Calculated properties

r2SCAN+U gives AlNa₂NiO₄ in P2/m a mean spins with what they induce (Ni) of 1 μB. Boltzmann equation in r2SCAN+rVV10, with Sn's mass set to 195.1 predicts that pyrochlore O₇Pr₂Sn₂ (temperature: 300, mass of: Sn, mass: 195.1) has a share of the lattice thermal conductivity that is tunnelling between modes at 300 K by the Boltzmann equation in r2SCAN, with one element's mass changed of 6.00 %, a share of the heat-carrying phonons' scattering that is by four-phonon collisions at 300 K by the Boltzmann equation in r2SCAN, with one element's mass changed of 6.0 %, a free path beyond which half of the heat is carried at 300 K by the Boltzmann equation in r2SCAN, with one element's mass changed of 81.4 nm, a lattice thermal conductivity along a at 300 K by the Boltzmann equation in r2SCAN, with one element's mass changed of 7.43 W/(m K), a lattice thermal conductivity along b at 300 K by the Boltzmann equation in r2SCAN, with one element's mass changed of 7.43 W/(m K) and a lattice thermal conductivity along c at 300 K by the Boltzmann equation in r2SCAN, with one element's mass changed of 7.43 W/(m K). r2SCAN+rVV10 and r2SCAN predicts that AgGaMgSe₃ in Cm has an elastic constant (C46) of -6.4 GPa. DFT-r2SCAN gives InRuSc₂ in P4/mmm a states at the Fermi level of 0.31 per eV per atom. r2SCAN+rVV10 predicts that BaCl₈Li₂Pt in P-1 has an energy of formation of -1.7 eV/atom. HSE06 with spin-orbit coupling predicts that CuSn2As3 in Cc has a distance between the Fermi level and the nearest Weyl or Dirac point by HSE06 of 0.04 eV, a separation of the Weyl points nearest the Fermi level by HSE06 of 0.023 Å⁻¹, a least gap on a sphere around the nearest Weyl or Dirac point by HSE06 of 0.004 eV and a log10 of the conduction electrons per cm³ at 300 K by HSE06 of 17.7. DFT-r2SCAN predicts that La3Rh2Zn2Si4 in Immm has a hydrostatic bulk modulus of 104 GPa. r2SCAN with HSE06 band edges predicts that the F_Se defect in ullmannite-type BiIrSe (defect formation energy minimized over growth conditions) (remark: further charges may be stable) has a formation energy with Fermi level in mid gap of 2.26 eV.